Computed values

| Formula | Space group | Theory | Result |
|---|---|---|---|
| HfRu6Ga5 intermetallic | Cmmm | DFT-r2SCAN | number of electrons in occupied 4p states per Ga atom 2.1; occupied Ga 4p band center relative to the Fermi level -3.70 eV |
| La2MoO6 (lanthanum molybdenum oxide) | I-42m | DFT-r2SCAN | number of electrons in occupied 2p states per O atom 4.7; VBM-referenced center of mass of the occupied O 2p partial DOS -1.64 eV |
| Ta5NbRh2 intermetallic | P-4m2 | DFT-r2SCAN | number of electrons in occupied 5d states per Ta atom 4.0; occupied Ta 5d band center relative to the Fermi level -2.43 eV; number of electrons in occupied 4d states per Nb atom 4.3; occupied Nb 4d band center relative to the Fermi level -2.41 eV; number of electrons in occupied 4d states per Rh atom 8.1; occupied Rh 4d band center relative to the Fermi level -3.39 eV |
| Sr3Pt4Zn7 | C2/m | DFT-r2SCAN | number of electrons in occupied 5d states per Pt atom 9.5; occupied Pt 5d band center relative to the Fermi level -3.13 eV; number of electrons in occupied 3d states per Zn atom 10; occupied Zn 3d band center relative to the Fermi level -7.41 eV |